Calculated properties

According to DFT (PBEsol), Cs2ThCl4IBr (Cm) has a conventional cell volume (18 atoms) of 658.0 Å³.
According to PET-OMat-S (machine-learned potential), tetragonal AlInGa6As8 (No. 121) has a conventional cell volume (32 atoms) of 782.8 Å³.
According to PET-MAD-S 1.6 (machine-learned potential), TiTaNbN3 (C2/m) has a volume of the conventional unit cell (Z = 4) of 247.1 Å³.
According to DFT (r2SCAN), Na2GeIrO6 (R3) has a unit cell volume (hexagonal axes, Z = 3) of 355.8 Å³.